Computed values

1. AlMoTiHf (space group F-43m, #216): r²SCAN unit cell volume 275.8 Å³, number of formula units Z 4